Task: estimate the r²SCAN result for Hf2NbSi4Ti (Pmmm, no. 47).
Answer: unit cell volume 129.9 Å³ and number of formula units Z 1

Q: What does GFN1-xTB (tight binding) give for C5Si7 (Cm, no. 8)?
A: The unit cell volume (24 atoms) is 313.5 Å³.

Q: What does PET-OMAD-S (machine-learned potential) give for NbO5Ta (I4mm, no. 107)?
A: The unit cell volume (14 atoms) is 263.6 Å³.

Q: What does r²SCAN give for Sc3Zr13 (Amm2, no. 38)?
A: The unit cell volume is 754.9 Å³, the number of atoms in the cell is 32 and the volume per atom is 23.59 Å³.

Task: estimate the r²SCAN result for europium dichloride (Fm-3m, no. 225).
Answer: unit cell volume (12 atoms) 335.0 Å³

Q: What does SevenNet-0 (machine-learned potential) give for Cd3Mg2O5 (Imm2, no. 44)?
A: The unit cell volume is 300.4 Å³, the number of formula units Z is 2 and the volume per atom is 15.02 Å³.

Task: estimate the GGA-PBEsol result for Na4TlCl4Br (C2/m).
Answer: unit cell volume 491.4 Å³, number of formula units Z 2 and volume per atom 24.57 Å³

Q: What does MACE-MPA-0 (machine-learned potential) give for Mg3RuGa3Ge2 (P-62m)?
A: The unit cell volume is 159.3 Å³ and the number of formula units Z is 1.

Q: What does PET-OMat-S (machine-learned potential) give for CNb2Sn MAX phase?
A: The unit cell volume (Z = 2) is 128.7 Å³.

Task: estimate the r2SCAN+rVV10 result for F2Pb2Te (I4/mmm, no. 139).
Answer: unit cell volume 222.4 Å³ and number of atoms in the cell 10

Task: estimate the r2SCAN+rVV10 result for Bi2CaSe4 (R-3m, no. 166).
Answer: unit cell volume (hexagonal axes) 594.3 Å³ and number of formula units Z 3

Task: estimate the r2SCAN+rVV10 result for AlIn11MnSb24Sn6Zn5 (P1, no. 1).
Answer: unit cell volume 1572 Å³ and number of formula units Z 1